Calculated properties

Compound  Space group  Method  Remark  Result
BaPdH₃  Pm3̄m, no. 221  r2SCAN  -  magnetic moment 0.00 μB per formula unit
ErAu5  F-43m  PBEsol  another spin order may be lower  total spin moment 2.45 μB/formula unit
Ag₂V₂TiSe₆  P3̄1m, no. 162  PBEsol  another spin order may be lower  total moment μ_tot 3.69 μB per formula unit
Cs2AlBi2  Pnma  r²SCAN+rVV10  -  total spin moment 0.00 μB/formula unit
TaReP2  P-6m2  r2SCAN  -  total magnetic moment per formula unit 0.00 μB
FePt  Pm-3m  PW91  not the ground state  magnetic moment 3.39 μB per formula unit
praseodymium chromite  R3̄c, no. 167  PBEsol+SOC  another spin order may be lower  total moment μ_tot 4.95 μB per formula unit
KZnSb  P63/mmc  r2SCAN  -  total magnetic moment per formula unit 0.00 μB
NaMnAlF6  P321  r2SCAN  another spin order may be lower  net magnetic moment 5.00 μB per formula unit
Sm3Y2CuBi3  P63/mcm  r2SCAN  4f moments left out; the magnetic order is undecided  magnetic moment per formula unit 2.20 μB
BaMn₂F₆  P3̄1m, no. 162  DSH  -  magnetic moment 10.00 μB per formula unit
CdSnCu2O4  C2  LDA+U  another spin order may be lower  total moment μ_tot 1.00 μB per formula unit